Computed values

Ga₂SbTe₄ [P4/nnc] | r2SCAN+rVV10 | K/G 1.27 | longitudinal wave velocity 2.85 km s⁻¹ | transverse elastic wave velocity v_t 1.77 km s⁻¹ | v_m 1.95 km s⁻¹ | θ_D 183 K | amorphous limit of the lattice thermal conductivity 0.35 W/m·K
1L-PdSe₂/1L-WSSe | r2SCAN+rVV10 with HSE06 band edges (remark: this method failed a lab check: barrier for holes) | valence band step from PdSe₂ to WSSe 0.706 eV
Zn₂Ni₃O₈ [C2/m] | AMSET without the carriers' screening of phonons (r2SCAN's bands fitted to HSE06's, with spin-orbit coupling) | hole mobility at 600 K (AMSET) 2 cm2/V·s | maximum p-type power factor at 600 K from AMSET 7.5 μW/(cm K²) | AMSET-predicted Seebeck coefficient α at n_h = 10¹⁹ cm⁻³ and T = 600 K 592 μV K⁻¹ | maximum p-type thermoelectric figure of merit at 600 K (assumed κ_L) 0.40 | hole mobility μ_h at 600 K along the second-highest-mobility axis (AMSET) 1 cm2/V·s | polar optical phonon scattering rate of holes in the pure crystal at 600 K 219.3 per ps
Ca4Ag3Bi8 [P-4m2] | r2SCAN+rVV10 | mean Bader charge on calcium atoms 1.37 e | mean Bader charge on silver atoms -0.42 e | mean Bader charge on bismuth atoms -0.53 e